DFT results

Q: What does r²SCAN+rVV10 give for Sc2SbTe in P63/mmc?
A: The ρ is 5.58 g/cm³, the E_hull (compound itself excluded from the hull) is -15 meV atom⁻¹, the cohesive energy (E_coh) is 4.72 eV/atom and the density of states at the Fermi level is 0.61 per eV per atom.

Task: estimate the r²SCAN+U result for BaLa2MnO5 in I4/mcm.
Answer: ρ 6.45 g/cm³ and E_hull (compound itself excluded from the hull) 3 meV atom⁻¹

Q: What does r²SCAN give for Se1 Si1 Y2 in #166?
A: The ρ is 4.747 g/cm³, the avg. NN distance rNN is 2.892 angstrom, the a-axis lattice constant is 4.111 angstrom, the lattice parameter c is 20.43 angstrom and the mean Y-site bond distance (CN = 6) is 2.922 angstrom.

Task: estimate the r²SCAN result for chalcopyrite BeSiAs2.
Answer: ρ 4.099 g/cm³, avg. NN distance rNN 2.283 angstrom, a-axis lattice constant 5.334 angstrom, lattice parameter c 10.65 angstrom and average distance from As to its 4 nearest neighbors 2.309 angstrom

Q: What does r²SCAN give for a-CoTiBP (atomic ratio Co:Ti:B:P = 67:10:5:18) (remark: a learned potential made the glass)?
A: The mass density is 7.56 g/cm³.

Q: What does rev-vdW-DF2 give for Sb2Te3 in C2/m?
A: The ρ is 6.40 g/cm³, the E_hull (compound itself excluded from the hull) is 42 meV atom⁻¹ and the density of states at the Fermi level is 0.01 per eV per atom.
Experiment gives Sb2Te3 (tetradymite, R-3m) a density of 6.44 g/cm³.

Q: What does r²SCAN+rVV10 give for melt-quenched amorphous Hf20.8Lu15.8Al5O29.2N29.2 (remark: a learned potential made the glass)?
A: The mass density is 9.20 g/cm³.

Q: What does r²SCAN give for Ag1 B2 Br8 Ni1 in #164?
A: The ρ is 4.305 g/cm³, the avg. NN distance rNN is 2.152 angstrom, the a-axis lattice constant is 6.902 angstrom, the lattice parameter c is 7.737 angstrom and the Br-site bond distance averaged over the first neighbor shell is 2.039 angstrom.